Compound & Symmetry & Case & Method & Remark & Result \\
\hline
bixbyite In2O3 & Ia-3 & Mg on In's site next to Zn on In's site & HSE06 & the host may rearrange around Mg_In–Zn_In(+1) & total magnetization for charge state q = +1 1 Bohr magnetons \\
HfZrO4 & Pc & Si on Hf's site next to Sr on Hf's site, an ordered alloy & HSE06 & - & total magnetization for charge state q = -2 0 Bohr magnetons \\
cubic indium phosphide & F$\bar{4}$3m & H$_{\mathrm{i}}$–H$_{\mathrm{i}}$ complex & HSE06 & - & total magnetization for charge state q = +2 0 Bohr magnetons; total magnetization for charge state q = 0 0 Bohr magnetons \\
cubic Sc2O3 & Ia-3 & F on O's site next to Zr on Sc's site & HSE06 & - & total magnetization for charge state q = +2 0 Bohr magnetons; total magnetization for charge state q = +1 1 Bohr magnetons; total magnetization for charge state q = 0 0 Bohr magnetons; total magnetization for charge state q = -1 1 Bohr magnetons; total magnetization for charge state q = -2 0 Bohr magnetons \\
sinoite (disilicon dinitride oxide) & - & B$_{\mathrm{Si}}$–B$_{\mathrm{Si}}$ complex & HSE06 & the host may rearrange around B_Si–B_Si(0) & total magnetization for charge state q = 0 0 Bohr magnetons \\
alpha-quartz silica & - & B$_{\mathrm{Si}}$–Mg$_{\mathrm{Si}}$ complex & HSE06 & - & total magnetization for charge state q = 0 1 Bohr magnetons; total magnetization for charge state q = -1 0 Bohr magnetons; total magnetization for charge state q = -2 1 Bohr magnetons \\
rhombohedral lanthanum aluminate & - & Si$_{\mathrm{Al}}$–Sr$_{\mathrm{La}}$ complex & HSE06 & - & total magnetization for charge state q = +1 1 Bohr magnetons; total magnetization for charge state q = 0 0 Bohr magnetons \\
sapphire (alumina) & - & C$_{\mathrm{Al}}$–F$_{\mathrm{O}}$ complex & HSE06 & C_Al–F_O can rearrange into a lower defect & total magnetization for charge state q = +3 1 Bohr magnetons; total magnetization for charge state q = +2 0 Bohr magnetons; total magnetization for charge state q = +1 1 Bohr magnetons; total magnetization for charge state q = 0 0 Bohr magnetons \\
hexagonal gallium nitride & - & Sn$_{\mathrm{Ga}}$–F$_{\mathrm{i}}$ complex & HSE06 & - & total magnetization for charge state q = +1 1 Bohr magnetons; total magnetization for charge state q = 0 0 Bohr magnetons \\
zinc-blende gallium arsenide & - & As$_{\mathrm{Ga}}$–S$_{\mathrm{As}}$ complex & HSE06 & - & total magnetization for charge state q = +1 0 Bohr magnetons \\
wurtzite AlN & P63mc & Ga on Al's site next to Mg on Al's site & HSE06 & - & total magnetization for charge state q = 0 1 Bohr magnetons; total magnetization for charge state q = -1 0 Bohr magnetons \\
wurtzite ZnO & P63mc & S on O's site next to Si on Zn's site & HSE06 & - & total magnetization for charge state q = +2 0 Bohr magnetons \\
β-Ga2O3 & C2/m & Al on Ga's site next to S on O's site & HSE06 & Al_Ga–S_O(+6) can rearrange into a lower defect; Al_Ga–S_O(+6) may not be converged; the host may rearrange around Al_Ga–S_O(+6) & total magnetization for charge state q = +6 0 Bohr magnetons \\
diamond cubic Si & Fd-3m & interstitial H next to interstitial O & HSE06 & - & total magnetization for charge state q = +1 0 Bohr magnetons; total magnetization for charge state q = -1 0 Bohr magnetons \\
m-hafnium oxide & - & Sn$_{\mathrm{Hf}}$–Sn$_{\mathrm{Hf}}$ complex & HSE06 & - & total magnetization for charge state q = +1 1 Bohr magnetons; total magnetization for charge state q = 0 0 Bohr magnetons; total magnetization for charge state q = -2 0 Bohr magnetons \\
alpha-quartz germanium dioxide & - & P$_{\mathrm{Ge}}$–V$_{\mathrm{Ge}}$ complex & HSE06 & P_Ge–v_Ge(-3) may not be converged; P_Ge–v_Ge can rearrange into a lower defect & total magnetization for charge state q = -3 0 Bohr magnetons \\
monoclinic ZrO2 & P21/c & F on O's site next to Mg on Zr's site & HSE06 & the host may rearrange around F_O–Mg_Zr(+1) & total magnetization for charge state q = +1 0 Bohr magnetons \\
anatase TiO2 & I41/amd & Mg on Ti's site next to Nb on Ti's site & HSE06 & the host may rearrange around Mg_Ti–Nb_Ti(+1) & total magnetization for charge state q = +1 0 Bohr magnetons \\
hexagonal lanthanum oxide & P$\bar{3}$m1 & N$_{\mathrm{O}}$–Y$_{\mathrm{La}}$ complex & HSE06 & the host may rearrange around N_O–Y_La(+5); N_O–Y_La(+5) may not be converged & total magnetization for charge state q = +5 0 Bohr magnetons \\
2H-WSe2 & P63/mmc & Se vacancy & HSE06 & - & total magnetization for charge state q = 0 0 Bohr magnetons; total magnetization for charge state q = -1 1 Bohr magnetons \\
zinc-blende gallium antimonide & F$\bar{4}$3m & Be$_{\mathrm{Ga}}$–Ga$_{\mathrm{Sb}}$ complex & HSE06 & - & total magnetization for charge state q = -1 0 Bohr magnetons; total magnetization for charge state q = -3 0 Bohr magnetons \\
cubic Y2O3 & Ia-3 & Ge on Y's site next to interstitial H & HSE06 & some electrons of Ge_Y–H_i(-4) may be the host's own & total magnetization for charge state q = -4 0 Bohr magnetons \\
4H-silicon carbide & P6$_{3}$mc & Al$_{\mathrm{Si}}$–F$_{\mathrm{i}}$ complex & HSE06 & - & total magnetization for charge state q = 0 0 Bohr magnetons; total magnetization for charge state q = -2 0 Bohr magnetons \\
rutile SnO2 & P42/mnm & In on Sn's site next to N on O's site & HSE06 & - & total magnetization for charge state q = +3 1 Bohr magnetons; total magnetization for charge state q = -1 1 Bohr magnetons \\